compound  space group  theory  result
TaRu4CN4  No. 156  PBEsol  calculated band gap 0.00 eV
Ba3Mg2Zn4  C2/m  r²SCAN  field gradient Vzz (Mg) -0.97 ×10²¹ V/m²; field gradient's asymmetry (Mg) 0.02; quadrupole coupling size (Mg) 4.68 MHz; highest NQR line (Mg) 1.41 MHz